DFT results

orthorhombic Fe4Pt3Ni [Pmmm, No. 47] by r2SCAN+rVV10 => net magnetic moment 1.78 μB/atom
LaCuO2(01-12) (R-3m) with a CuAu3(100) (Pm-3m) overlayer by r2SCAN+rVV10 => shortest distance across 1.94 Å, interface dipole 1.77 eV
orthorhombic CoPd2Al2 [Cmmm, No. 65] by r2SCAN => plasma frequency 4.59 eV, rms Fermi velocity 6.60 ×10⁵ m/s, resistivity times mean free path 16.6 ×10⁻¹⁶ Ω m², lowest plasma frequency 3.20 eV, highest plasma frequency 5.59 eV, resistivity times mean free path along best axis 10.6 ×10⁻¹⁶ Ω m²
Ba3SrAu2O [C2/m] by vdW-DF3-opt2 => density of states within about 0.4 eV of the Fermi level 0.727 states/eV per atom
orthorhombic La2Fe [Pnma, No. 62] by r2SCAN => plasma frequency 2.04 eV, rms Fermi velocity 2.38 ×10⁵ m/s, resistivity times mean free path 29.8 ×10⁻¹⁶ Ω m², lowest plasma frequency 1.77 eV, highest plasma frequency 2.24 eV, resistivity times mean free path along best axis 26.2 ×10⁻¹⁶ Ω m²
rhombohedral Ca2Mg(NO3)6·12H2O [R-3, No. 148] by r2SCAN+rVV10 => field gradient Vzz (Ca) -0.76 ×10²¹ V/m², field gradient's asymmetry (Ca) 0.00, quadrupole coupling size (Ca) 0.745 MHz, highest NQR line (Ca) 0.160 MHz, field gradient Vzz (Mg) 0.73 ×10²¹ V/m², field gradient's asymmetry (Mg) 0.00
Ba3InGaSi2 [Imm2] by r2SCAN => mean interband ε2 from 800 to 2500 nm 10
Tl3GdI6 [C2] by r2SCAN+rVV10 => site moments (Gd) 7.01 μB
Cu3Mg(OH)6Cl2 [P-3m1] by r2SCAN+rVV10 => magnetisation 0.18 T
trigonal SrPtGeO6 [P-31c, No. 163] by r2SCAN => mean Bader basin volume (Sr) 17.7 Å³, mean Bader basin volume (Pt) 11.6 Å³, mean Bader basin volume (Ge) 6.1 Å³, mean Bader basin volume (O) 14.4 Å³
orthorhombic Nb2TaMo [Pmmm, No. 47], on the lattice of Nb2WMo by vdW-DF2 => lowest optical phonon at the zone centre (negative if imaginary) 142.4 cm⁻¹
tetragonal ordered Mg0.25Zn0.75Se [I-42m, No. 121], Cu on the Mg site by the study of a defect (r2SCAN, against HSE06's band edges, with one trapped carrier's self-interaction removed) => defect's formation energy in mid-gap, under the growth that favours it 0.22 eV